Crystal & Space group & Theory & Result \\
\hline
Ba3Ag & Cmcm, No. 63 & r2SCAN meta-GGA & field gradient Vzz (Ag) 5.97 ×10²¹ V/m²; field gradient's asymmetry (Ag) 0.73 \\
ThSiSe & I4/mmm, No. 139 & r2SCAN meta-GGA & calculated band gap 0.0 eV \\
Nb2HgZn2Al2Si2 & Cmcm, No. 63 & r2SCAN meta-GGA & density 7.15 g/cm³; energy above competing phases 60 meV/atom; cohesive energy 3.94 eV/atom; states at Fermi level 0.23 per eV per atom \\
Ba3Bi2ThO9 & P-3m1, No. 164 & r2SCAN meta-GGA & mean Bader basin volume (Ba) 25.5 Å³; mean Bader basin volume (Bi) 14.3 Å³; mean Bader basin volume (Th) 17.1 Å³; mean Bader basin volume (O) 15.6 Å³ \\
Ca3SnF2 & Cmcm, No. 63 & r2SCAN meta-GGA & bulk over shear modulus 1.60; longitudinal sound speed 4.98 km/s; transverse sound speed 2.91 km/s; mean sound speed 3.22 km/s; Debye temperature 338 K; minimum lattice thermal conductivity 0.75 W/(m K) \\
Ba2CuS3 & Immm, No. 71 & r2SCAN+rVV10 & interband ε2 (3 eV) 2.7; interband ε2 (5 eV) 4.4 \\
Cu3VSe4 (100)/CaGeN2 (001) junction & - & r2SCAN+rVV10 & work of separation 0.887 J/m²; shortest distance across 1.85 Å; interface dipole 1.06 eV \\
Cu5Ge & R32, No. 155 & r2SCAN meta-GGA & states at the Fermi level per eV per atom of its element (Cu 3d) 0.098; states at the Fermi level per eV per atom of its element (Ge 4s) 0.093; states at the Fermi level per eV per atom of its element (Ge 4p) 0.35 \\